{"formula": "RbNaBeCl₄", "sg": "No. 11", "xc": "r2SCAN + SOC", "SOC-induced valence-band spin splitting [meV]": 0.00, "valence-band spin-splitting coefficient α [eV Å]": 0.00, "conduction band spin-splitting energy [meV]": 0.00, "linear spin-splitting coefficient of the conduction band [eV Å]": 0.00}
{"formula": "C₂₀H₂₀N₄O₆S₂", "sg": "No. 2", "xc": "r2SCAN + SOC", "r2SCAN-calculated gap including spin-orbit effects [eV]": 3.11}
{"formula": "Fe₂NiIr₃", "sg": "No. 65", "xc": "r2SCAN", "net spin moment [μ_B/atom]": 0.0}
{"formula": "CdMg3S3Se", "sg": "Pmm2", "xc": "SevenNet-l3i5+D3(BJ) (machine-learned potential)", "bulk elastic modulus [GPa]": 56}
{"formula": "Ca₂Cu₃AgP₄", "sg": "No. 115", "xc": "r2SCAN", "formation energy from the elements [eV/atom]": -0.6}
{"formula": "Ga2MoO4(SeO3)2", "sg": "Pnma", "xc": "r2SCAN", "phonon cutoff frequency [cm⁻¹]": 997, "⟨ωph⟩ [cm⁻¹]": 390, "Debye temperature from the mean phonon frequency [K]": 749, "width of the largest phonon bandgap [cm⁻¹]": 46, "vibrational energy at 0 K [meV per atom]": 72.6, "mass-specific isochoric heat capacity at 298 K [J/(g K)]": 0.496}
{"formula": "Fm-3m Pt(111) on Pnma TiSi(110), fit 2", "xc": "r2SCAN+rVV10", "work of separation [J/m^2]": 4.35, "minimum atom–atom distance between film and substrate [angstrom]": 2.27, "work function of Pt minus that of TiSi [eV]": 1.72}
{"formula": "Li₂HgInF₈", "sg": "No. 119", "xc": "r2SCAN", "conduction-band density-of-states effective mass [mₑ]": 19, "effective density of states in the conduction band at 300 K [per cm³]": 2e+21, "spacing of the two lowest conduction bands in the spin channel of the CBM [eV]": 4.08, "hole effective mass [mₑ]": 4.1, "hole DOS mass mdh [mₑ]": 9.0, "effective density of states in the valence band at 300 K [per cm³]": 6.8e+20}
{"formula": "MgInCrO₄", "sg": "No. 91", "xc": "r2SCAN+U", "average on-site harmonic force constant for magnesium [N/m]": 181, "average on-site harmonic force constant for indium [N/m]": 294, "average on-site harmonic force constant for chromium [N/m]": 376, "average on-site harmonic force constant for oxygen [N/m]": 225}
{"formula": "MnPt5", "sg": "Cmmm", "xc": "r2SCAN", "vib. free energy (50 K) [meV per atom]": 24, "vib. free energy (100 K) [meV per atom]": 19, "vib. free energy (200 K) [meV per atom]": -4, "vib. free energy (298 K) [meV per atom]": -38, "vib. free energy (600 K) [meV per atom]": -188, "vib. free energy (1000 K) [meV per atom]": -446}
{"formula": "BaMgB₂O₅", "sg": "No. 5", "xc": "r2SCAN", "formation energy from the elements [eV/atom]": -2.9}
{"formula": "Ba₂LuBiO₆", "sg": "No. 148", "xc": "r2SCAN", "volume [A^3/atom]": 16}
{"formula": "SrTe₃O₈", "sg": "No. 84", "case": "Sr vacancy (V(Sr)), in the growth limit that most favours this defect", "xc": "r2SCAN with HSE06 band edges", "remark": "further charges may be stable", "defect formation energy E^f for a mid-gap Fermi level [eV]": 0.04}
{"formula": "YZr₂Bi", "sg": "No. 63", "xc": "r2SCAN", "density [g/cm³]": 7.61, "energy above the convex hull of competing phases [meV per atom]": 8, "cohesive energy (E_coh) [eV/atom]": 5.00, "DOS(EF) [per eV per atom]": 0.88}
{"formula": "F-43m AlSb(110) on P42/mnm GeO2(110)", "xc": "r2SCAN+rVV10 with HSE06 band edges", "valence band step from GeO₂ to AlSb [eV]": 3.28, "conduction band step from GeO₂ to AlSb [eV]": 1.08}
{"formula": "InAl4Sb5", "sg": "Cm", "xc": "PBEsol", "remark": "doubtful", "total (electronic + ionic) dielectric constant": 14}
{"formula": "Lu(0001) deposited on WS₂(0001), lattice match 2", "xc": "r2SCAN+rVV10", "remark": "this method failed a lab check: work of separation", "work of separation [J/m^2]": 1.55}
{"formula": "NdNi₂GeSb", "sg": "No. 129", "xc": "PBEsol+DMFT", "max. long-lived d moment (PM state) [μ_B]": 0.055, "largest instantaneous d-electron local moment [μ_B]": 0.983, "quasiparticle mass enhancement": 1.199}
{"formula": "CdHg₂Te₃", "sg": "No. 36", "xc": "LDA", "lowest zone-center optical phonon frequency (negative if imaginary) [cm⁻¹]": 21.45}
{"formula": "AcCl3", "sg": "P63/m", "xc": "r2SCAN+rVV10", "bulk elastic modulus [GPa]": 32}
{"formula": "Ba₂Pd₆InGe", "sg": "No. 12", "xc": "r2SCAN", "optical reflectivity R at 450 nm [%]": 54, "optical reflectivity R at 550 nm [%]": 51, "optical reflectivity R at 633 nm [%]": 50, "optical reflectivity R at 650 nm [%]": 49}
{"formula": "a-Co₅₆Al₁₉Ga₁₄Zr₁₁", "xc": "r2SCAN", "remark": "a learned potential made the glass; this method failed its lab check", "phononic thermal conductivity kph at 300 K [W/m-K]": 0.71}
{"formula": "PbMgOsO₆", "sg": "No. 149", "xc": "r2SCAN", "real part of the dielectric function at 633 nm": 4.4, "ε″(633 nm)": 6.0}
{"formula": "crystalline Mo3NbN4 on amorphous HfO2", "xc": "r2SCAN", "remark": "a learned potential made the glass", "vacuum work function of the separated metal slab [eV]": 3.632, "work of separation W_sep without relaxation [J/m^2]": 2.267}
{"formula": "amorphous As41Ge18Te41", "xc": "r2SCAN+rVV10", "remark": "a learned potential made the glass; this method failed its lab check; its conductivities tend to be low", "κAF(300 K) [W/m-K]": 0.133, "thermal diffusivity α at 300 K [mm²/s]": 0.103}
{"formula": "SrTaF7", "sg": "P21/m", "case": "holes", "xc": "r2SCAN + SOC", "remark": "The holes are so heavy that they may hop rather than move in bands, which the calculation assumes", "peak relaxation-time-normalized power factor at 300 K [×10¹⁰ W/(m K² s)]": 8.5, "peak relaxation-time-normalized power factor at 600 K [×10¹⁰ W/(m K² s)]": 14, "peak relaxation-time-normalized power factor at 900 K [×10¹⁰ W/(m K² s)]": 15}
{"formula": "CdSiSb₂(110) slab", "sg": "No. 122", "xc": "r2SCAN+rVV10", "surface ionization energy [eV]": 4.9}
{"formula": "La₂Ni₂SbP", "sg": "No. 187", "xc": "r2SCAN", "mean imaginary dielectric constant ε₂ due to interband transitions at wavelengths of 800 to 2500 nm": 18}
{"formula": "Co2ZnSn4", "sg": "R-3m", "xc": "OFR2", "density of electronic states g(E) within roughly 0.2 eV on either side of the Fermi level [states/eV per atom]": 0.496}
{"formula": "MgGa₂SiN₄", "sg": "No. 121", "case": "N vacancy (V(N))", "xc": "HSE06", "(0/-) level relative to the valence band maximum [eV]": 3.78, "(0/-) level's depth below the conduction band minimum [eV]": 0.41}
{"formula": "Mg₂In₃CrS₈", "sg": "No. 166", "xc": "r2SCAN and HSE06", "ε∞": 5.75, "ε_ionic": 5.05, "refractive index": 2.40, "birefringence δ": 0.074, "reflectivity below the band gap": 0.169, "electronic contribution to the polarizability [Å³ per formula unit]": 44.2}
{"formula": "Ti₃BO", "sg": "No. 63", "xc": "r2SCAN", "Fermi-level density of states [per eV per atom]": 0.62}